Computed values

amorphous Si48N47H5 at 2.860 g/cm³ | r²SCAN+rVV10 (remark: a learned potential made the glass; this method failed its lab check; its conductivities tend to be low) | Allen-Feldman thermal conductivity (100 K) 0.479 W/(m K) | Allen-Feldman thermal conductivity (150 K) 0.757 W/(m K) | Allen-Feldman thermal conductivity (200 K) 0.962 W/(m K) | Allen-Feldman thermal conductivity (250 K) 1.11 W/(m K) | Allen-Feldman thermal conductivity (400 K) 1.37 W/(m K) | Allen-Feldman thermal conductivity (500 K) 1.45 W/(m K)
amorphous Ge₁₀Si₃₇Te₅₃ (at.%) | r²SCAN+rVV10 (remark: a learned potential made the glass; this method failed its lab check; its conductivities tend to be low) | Allen-Feldman thermal conductivity (600 K) 0.133 W/(m K)